DFT results

NbC (space group #187) | OFR2 | unit cell volume (Z = 1): 23.02 Å³ | volume per atom: 11.51 Å³
LiSc2NbO6 (space group R3) | SevenNet-0+D3(BJ) (machine-learned potential) | unit cell volume (hexagonal axes, 30 atoms): 347.0 Å³
ordered Ge₀.₃Si₀.₇ (space group #160) | r²SCAN-L | unit cell volume (hexagonal axes): 622.6 Å³ | number of atoms in the cell: 30
YCuC (space group P42/mmc) | MS2 | conventional cell volume: 94.14 Å³ | number of formula units Z: 2
MgZn4O5 (space group Imm2) | r²SCAN | unit cell volume (20 atoms): 236.0 Å³ | volume per atom: 11.80 Å³
TaPd6Bi (space group P4/mmm) | PBEsol | cell volume V: 127.7 Å³ | number of formula units Z: 1
Cu2WSe5 (space group C2/m) | r²SCAN | unit cell volume: 799.7 Å³ | number of formula units Z: 4
Ni3AgCuAl3 (space group Pmm2) | TM | unit cell volume (Z = 1): 101.0 Å³ | volume per atom: 12.62 Å³
Pd₂CaAs₂ (space group #139) | PBEsol | volume of the unit cell: 185.8 Å³ | number of atoms in the cell: 10
KLi2BN2 (space group I4/mmm) | r²SCAN | unit-cell volume (12 atoms): 139.6 Å³
GaZnSiN₃ (space group #9) | PBEsol | unit cell volume (24 atoms): 255.6 Å³
ZrMgN₂ (space group #166) | LDA | unit-cell volume (hexagonal axes): 131.6 Å³ | number of formula units Z: 3 | volume per atom: 10.97 Å³
RuBaO₄Cl (space group #2) | r²SCAN | cell volume V (Z = 2): 300.3 Å³
OsLi₆O₆ (space group #148) | r²SCAN | volume of the unit cell (hexagonal axes): 361.1 Å³ | number of formula units Z: 3
Pb₂Co₂Fe₂Lu (space group #58) | PBE | unit cell volume: 254.9 Å³ | number of formula units Z: 2
MnCo₃N₄ (space group #121) | r²SCAN | cell volume V (16 atoms): 158.4 Å³ | volume per atom: 9.900 Å³
AlZr₄N₅ (space group #166) | MACE-MPA-0 (machine-learned potential) | conventional cell volume (hexagonal axes): 348.7 Å³ | number of formula units Z: 3
Al₃PdCa₂ (space group #166) | rev-vdW-DF2 | unit cell volume (hexagonal axes, 18 atoms): 363.9 Å³
TiS₂ (space group #164) | PBE+D3(BJ) | volume of the unit cell (3 atoms): 53.78 Å³
simple cubic Sn | optB88-vdW | unit cell volume (1 atom): 30.23 Å³
Ru₁₁Co₅ (space group #123) | r²SCAN | unit cell volume (Z = 1): 215.2 Å³
Sr2SnCl8 (space group C2/m) | revTPSS | cell volume V: 632.9 Å³ | number of formula units Z: 2 | volume per atom: 28.77 Å³
PtTa₂ (space group #139) | r²SCAN | volume of the conventional unit cell: 101.5 Å³ | number of atoms in the cell: 6
Be₂NiMn (space group #225) | r²SCAN | unit cell volume: 153.0 Å³ | number of atoms in the cell: 16
alpha-Na₂B₄O₇ | HSE06 | unit cell volume (52 atoms): 598.0 Å³
LaFePt4 (space group Cmmm) | r²SCAN | volume of the unit cell: 218.6 Å³ | number of formula units Z: 2 | volume per atom: 18.22 Å³
Zr₁₂CrAlN₁₆ (space group #123) | PBEsol | unit cell volume (Z = 1): 358.5 Å³
InZn₃ (space group #166) | PET-OMat-S (machine-learned potential) | cell volume V (hexagonal axes): 222.1 Å³ | number of atoms in the cell: 12
Cu₆PtPdCd₂Mg₂ (space group #160) | r²SCAN | unit cell volume (hexagonal axes, Z = 3): 536.4 Å³
Y₂C electride (space group #166) | r²SCAN0 | conventional cell volume (hexagonal axes): 208.3 Å³ | number of atoms in the cell: 9
La₂MgCa (space group #225) | BLYP | unit-cell volume: 570.5 Å³ | number of atoms in the cell: 16 | volume per atom: 35.65 Å³
CdMn₅Se (space group #123) | PBEsol | conventional cell volume: 99.54 Å³ | number of formula units Z: 1